1. InAsO4 in I41/a: r²SCAN in-plane (ab) electron effective mass 0.23 m_e, effective electron mass in the c direction 0.25 m_e
2. HfMoO4 in I4_1/amd: r2SCAN+U in-plane (ab) electron effective mass 0.80 m_e, effective electron mass in the c direction 7.0 m_e